Calculated properties

compound	space group	theory	result
Ga1 La6 Sn2	P-62m	r2SCAN	La-5d N(EF) per eV per La atom 0.70; La-4f N(EF) per eV per La atom 0.078; Ga-4s N(EF) per eV per Ga atom 0.040; Ga-4p N(EF) per eV per Ga atom 0.30; Sn-5s N(EF) per eV per Sn atom 0.015; Sn-5p N(EF) per eV per Sn atom 0.34
Ba2IrO4	P4/mmm	r2SCAN	energy above hull (E_hull) 20 meV per atom; cohesive energy (E_coh) 5.34 eV per atom; density ρ 6.57 g cm⁻³; formation energy per atom including spin-orbit coupling -2.126 eV per atom